DFT results

We ran BEEF-vdW, on RPBE's structures on the (001) surface of MnCu3As2 (P4mm) (slab: large) and found that its adsorption energy of H by BEEF-vdW is 0.38 eV, its adsorption energy of CO by BEEF-vdW is -0.61 eV and its adsorption energy of H less that of CO by BEEF-vdW is 0.99 eV.